Ru₂RhNi (#156) | DFT-r2SCAN | cell volume 51.76 Å³ | number of formula units Z 1
Zr₂Sn (#194) | DFT-r2SCAN | cell volume (6 atoms) 132.6 Å³